Calculated properties

r²SCAN run on AlV2O4 [Pmma] (remark: the magnetic order is undecided) finished: total magnetic moment = 0.00 μB per formula unit
HSE run on Ga5P3Se3 [I2_12_12_1, No. 24] finished: total magnetic moment = 0.00 μB per formula unit